* monoclinic Sr2Mg(BO3)2 (C2/m): r²SCAN high-frequency dielectric constant ε∞ (r2SCAN) 3.02
* monoclinic CaCdI4 (C2/m): r2SCAN+rVV10 main component Vzz of the EFG tensor at Ca 0.36 ×10²¹ V/m², EFG asymmetry parameter η at the Ca site 0.80, absolute value of the nuclear quadrupole coupling constant of calcium 0.356 MHz, highest nuclear quadrupole resonance frequency of calcium 0.071 MHz, main component Vzz of the EFG tensor at Cd 0.69 ×10²¹ V/m², EFG asymmetry parameter η at the Cd site 0.42